- monoclinic Tl$_{2}$TiBr$_{6}$ (space group No. 14): r2SCAN+rVV10 magnetic moment 0.00 μB/formula unit
- monoclinic Eu$_{3}$(BO$_{3}$)$_{2}$ (space group No. 12): r2SCAN meta-GGA net magnetic moment 21.00 μB/formula unit
- monoclinic FeTa$_{3}$O$_{6}$F$_{6}$ (space group No. 14): r2SCAN+U+rVV10 (remark: the magnetic order is undecided) net moment 0.00 μB/formula unit
- cubic ytterbium oxide: r2SCAN meta-GGA (remark: the magnetic order is undecided) net magnetic moment 1.0 μB per formula unit